Computed values

RuAs4 in #2
functional: DFT-r2SCAN
unit-cell volume (15 atoms): 285.8 Å³

bismuth zinc titanate in #8
functional: r²SCAN+rVV10
unit-cell volume (Z = 2): 270.8 Å³